| crystal | symmetry | system | theory | remark | result |
|---|---|---|---|---|---|
| Sc3IrIn3Ge2 | P-62m | - | r2SCAN meta-GGA | - | bulk modulus B 99 GPa |
| ThCr2Si2-type SmCo2Si2 | - | - | r2SCAN meta-GGA | - | interband ε2 at 3 eV 11; interband ε2 at 5 eV 7.2 |
| amorphous Hf59Al24Ta17 oxide | - | - | r2SCAN+rVV10 | a learned potential made the glass; this method failed its lab check; its conductivities tend to be low | thermal conductivity at 100 K from Allen-Feldman theory 0.378 W/(m K); thermal conductivity at 150 K from Allen-Feldman theory 0.534 W/(m K); thermal conductivity at 200 K from Allen-Feldman theory 0.657 W/(m K); thermal conductivity at 250 K from Allen-Feldman theory 0.749 W/(m K); thermal conductivity at 400 K from Allen-Feldman theory 0.903 W/(m K); thermal conductivity at 500 K from Allen-Feldman theory 0.953 W/(m K) |
| CaSnO3 | I4/mcm | - | r2SCAN meta-GGA | - | electron band mass 0.33 m₀ |
| C11H9F2NO3 | P21 | - | HSE06 hybrid DFT | - | theoretical smallest valence-to-conduction band separation at the same k-point 5.67 eV; theoretical Eg (with SOC) 5.65 eV |
| TaWS3Se | Pm | atomically thin sheet, 1-layer-thick film | r2SCAN+D3(BJ) | - | cleavage energy 0.47 J m⁻² |
| Ba2Sr2Ca3(001) surface | P-1 | 17.4 Å thick layer | r2SCAN+SOC | - | E_vac − EF 2.67 eV |
| FeCu3Al6 | P3m1 | - | r2SCAN meta-GGA | - | ⟨q_Bader⟩(Fe) -3.16 e; ⟨q_Bader⟩(Cu) -1.98 e; ⟨q_Bader⟩(Al) 1.52 e |